Simulation summary

1. Fm-3m ErSb(100) on Fm-3m HfO2(111): r2SCAN+rVV10 (remark: this method failed a lab check: work of separation) work of interfacial separation 0.99 J m-2
2. CdCl$_{2}$(0001) (R$\bar{3}$m)/BN(0001) (P6$_{3}$/mmc): r2SCAN+rVV10 work of interfacial separation 0.257 J m-2, smallest cross-interface atomic separation 3.38 angstrom, interface dipole Δ 0.129 eV
3. Cu(100) (Fm$\bar{3}$m)/AlInP$_{2}$(001) (P$\bar{4}$m2) [zincblende (100)]: r2SCAN+rVV10 (remark: this method failed a lab check: work of separation) work of interfacial separation 1.63 J m-2
4. La$_{2}$Zr$_{2}$O$_{7}$(110) (Fd$\bar{3}$m)/RbLaO$_{2}$(10$\bar{1}$4) (R$\bar{3}$m): r2SCAN+rVV10 work of interfacial separation 1.02 J m-2, smallest cross-interface atomic separation 2.04 angstrom, interface dipole Δ 1.33 eV
5. Bi$_{2}$O$_{2}$Te(103) (I4/mmm)/InP(110) (F$\bar{4}$3m): r2SCAN+rVV10 work of interfacial separation 0.683 J m-2, smallest cross-interface atomic separation 2.22 angstrom
6. RuS$_{2}$(100) (Pa$\bar{3}$)/La$_{2}$O$_{2}$S(01$\bar{1}$1) (P$\bar{3}$m1): r2SCAN+rVV10 work of interfacial separation 0.771 J m-2, smallest cross-interface atomic separation 2.32 angstrom, interface dipole Δ 0.988 eV
7. CuAu(101)/TeO$_{2}$(100) (paratellurite structure): r2SCAN+rVV10 (remark: this method failed a lab check: a work of adhesion's change between two substrates) work of separation (WoS) 0.39 J m-2, W$_{adh}$ (upper limit 2 × metal surface energy) 0.39 J m-2, Young contact angle θ$_{Y}$ 136 degrees
8. NbIr(110) (P4/mmm)/RuAl(110) (Pm$\bar{3}$m): r2SCAN+rVV10 work of interfacial separation 5.38 J m-2, smallest cross-interface atomic separation 2.38 angstrom, work function of NbIr minus that of RuAl -0.16 eV
9. Sr$_{2}$Ge(001) (Pnma)/Sr$_{2}$Sn(001) (Pnma): r2SCAN+rVV10 work of interfacial separation 1.31 J m-2, smallest cross-interface atomic separation 3.18 angstrom, interface dipole Δ -0.207 eV
10. Ti(10$\bar{1}$0) (P6$_{3}$/mmc)/YSi$_{2}$(103) (I4$_{1}$/amd): r2SCAN+rVV10 work of interfacial separation 3.42 J m-2, smallest cross-interface atomic separation 2.43 angstrom, work function of Ti minus that of YSi$_{2}$ -0.301 eV
11. BiVO$_{4}$(010) (Pbcn)/CaWO$_{4}$(001) (I4$_{1}$/a): r2SCAN+rVV10 work of interfacial separation 1.27 J m-2, smallest cross-interface atomic separation 2.48 angstrom, interface dipole Δ 0.31 eV
12. GaN(10$\bar{1}$0) (P6$_{3}$mc)/GaS(0001) (P6$_{3}$/mmc): r2SCAN+rVV10 work of interfacial separation 0.37 J m-2, smallest cross-interface atomic separation 3.20 angstrom, interface dipole Δ 0.26 eV
13. Fm-3m RbI(110) on Cc Cu2SnS3(010): r2SCAN+rVV10 work of interfacial separation 0.497 J m-2, smallest cross-interface atomic separation 2.91 angstrom, interface dipole Δ -1.41 eV
14. CaCl$_{2}$(010) (Pnnm)/Bi$_{4}$Si$_{3}$O$_{12}$(110) (I$\bar{4}$3d): r2SCAN+rVV10 work of interfacial separation 0.596 J m-2, smallest cross-interface atomic separation 2.14 angstrom, interface dipole Δ 1.47 eV
15. HfB$_{2}$(10$\bar{1}$1) (P6/mmm)/Cu(110) (Fm$\bar{3}$m): r2SCAN+rVV10 work of interfacial separation 3.39 J m-2, smallest cross-interface atomic separation 2.03 angstrom, work function of HfB$_{2}$ minus that of Cu -0.200 eV
16. InGaSb$_{2}$(100) (P$\bar{4}$m2) [zincblende (110)]/Se(10$\bar{1}$0) (P3$_{1}$21): r2SCAN+rVV10 work of interfacial separation 0.439 J m-2, smallest cross-interface atomic separation 2.37 angstrom, interface dipole Δ -0.598 eV
17. P213 CoSi(100) on I-42d AgGaSe2(101): r2SCAN+rVV10 (remark: this method failed a lab check: work of separation) work of interfacial separation 1.31 J m-2
18. Fm-3m Pt(110) on P4/mmm MnIr(110): r2SCAN+rVV10 work of interfacial separation 4.53 J m-2, smallest cross-interface atomic separation 2.34 angstrom, work function of Pt minus that of MnIr 0.628 eV
19. Cu(100) (Fm$\bar{3}$m)/Y$_{2}$O$_{3}$(110) (Ia$\bar{3}$): r2SCAN+rVV10 (remark: this method failed a lab check: work of separation) work of interfacial separation 1.21 J m-2
20. Tc(0001) (P6$_{3}$/mmc)/Ta$_{2}$O$_{5}$(100) (C2/c): r2SCAN+rVV10 (remark: this method failed a lab check: work of separation) work of interfacial separation 1.80 J m-2
21. TaP(101) (I4$_{1}$md)/SnF$_{3}$(100) (Fm$\bar{3}$m): r2SCAN+rVV10 (remark: this method failed a lab check: work of separation) work of interfacial separation 1.10 J m-2
22. NbRh$_{3}$(100) (Pm$\bar{3}$m)/Cu$_{2}$ZnSnS$_{4}$(100) (I$\bar{4}$): r2SCAN+rVV10 (remark: this method failed a lab check: work of separation) work of interfacial separation 2.89 J m-2
23. Fm-3m Ag(100) on Fm-3m Al(100), fit 3: r2SCAN+rVV10 work of interfacial separation 2.61 J m-2, smallest cross-interface atomic separation 2.81 angstrom, work function of Ag minus that of Al -0.108 eV
24. InSb(110) (F$\bar{4}$3m)/SrSe(100) (Fm$\bar{3}$m): r2SCAN+rVV10 work of interfacial separation 0.389 J m-2, smallest cross-interface atomic separation 2.86 angstrom, interface dipole Δ 1.06 eV